{"compound": "NiTi2S4", "space_group": "Fd-3m, cubic", "method": "DFT-r2SCAN", "volume of the unit cell [Å³]": 957.6, "number of formula units Z": 8, "volume per atom [Å³]": 17.10}
{"compound": "Lu4CoIr3", "space_group": "Im-3m", "method": "DFT-r2SCAN", "volume of the unit cell (Z = 2) [Å³]": 294.2, "volume per atom [Å³]": 18.39}
{"compound": "LiNbN2", "space_group": "I41/amd, tetragonal", "method": "DFT-r2SCAN", "volume of the unit cell (16 atoms) [Å³]": 160.6}
{"compound": "Y2Ag", "space_group": "P-62m, hexagonal", "method": "DFT-r2SCAN", "volume of the unit cell (Z = 3) [Å³]": 248.0, "volume per atom [Å³]": 27.55}
{"compound": "NaPt3Cd2H", "space_group": "P4/mmm, tetragonal", "method": "DFT-r2SCAN", "volume of the unit cell (Z = 1) [Å³]": 104.5, "volume per atom [Å³]": 14.93}
{"compound": "ZrPdGe", "space_group": "P-6m2, hexagonal", "method": "PET-OMat-S (machine-learned potential)", "volume of the unit cell [Å³]": 52.38, "number of formula units Z": 1}
{"compound": "Na3AgBi4", "space_group": "P4/mmm", "method": "r2SCAN+rVV10", "volume of the unit cell (8 atoms) [Å³]": 215.5}
{"compound": "CdHgSTe", "space_group": "Cm, monoclinic", "method": "Stillinger-Weber (force field)", "volume of the unit cell [Å³]": 232.9, "number of formula units Z": 2}
{"compound": "SrCd2F6", "space_group": "P-31m, trigonal", "method": "DFT-r2SCAN", "volume of the unit cell (Z = 1) [Å³]": 149.4}
{"compound": "CsKIn2Cl6", "space_group": "R3, rhombohedral", "method": "DFT-PBEsol", "volume of the unit cell (hexagonal axes) [Å³]": 941.6, "number of atoms in the cell": 30}
{"compound": "Sc6SiC", "space_group": "P2/m, monoclinic", "method": "MACE-MPA-0 (machine-learned potential)", "volume of the unit cell [Å³]": 174.1, "number of atoms in the cell": 8, "volume per atom [Å³]": 21.76}
{"compound": "BaCuSb", "space_group": "P63/mmc", "method": "SOGGA", "volume of the unit cell (6 atoms) [Å³]": 166.1}